Computed values

formula  space group  system  functional  remark  result
BiSiSe₃  R3̄  chlorine on the selenium site, Δμ at the growth limit of lowest defect ΔH_f  r²SCAN+rVV10 with HSE06 band edges  -  formation energy with Fermi level in mid gap 0.81 eV
CaLa3N4  Pm-3m  -  HSE06  -  sizes of the largest moments within atomic spheres (N) 0.33 μB
cubic ScPt₃(110)/hexagonal SrTa₄O₁₁(112̄0)  -  -  r²SCAN+rVV10  this method failed a lab check: work of separation  work of separation 1.65 J/m²
silver copper fluoride (Ag₂CuF₄)  Cmmm  -  r²SCAN shifted to the HSE06 gap  -  refractive index at 589 nm (along a) 1.63; refractive index at 589 nm (along b) 1.65; refractive index at 589 nm (along c) 1.67
Zr₂Ni₂IrPtAl₂  P4̄m2  -  r2SCAN  -  states at the Fermi level 0.35 per eV per atom
Rh₂CoSn intermetallic  I4/mmm  (100) slab, 8.0 Å slab  LDA  -  magnetic moment 0.55 μB per atom
VCrIrAl  F-43m  -  r2SCAN  -  wavelength (dip in reflectance) 460 nm; reflectance (dip in reflectance) 51 %
laurionite-type barium hydroxide iodide  -  (100) slab, terminated by H over Ba  r²SCAN+rVV10  -  outer atoms move out from slab middle (H) -0.44 Å